Simulation summary

KVS₂ in R3m; PBEsol; unit cell volume (hexagonal axes, 12 atoms) 238.6 Å³